[rSCAN] monoclinic Sr₄O₂SBr₂ in #12 (remark: doubtful): orientationally averaged effective hole mass (harmonic average) = 1.256 m0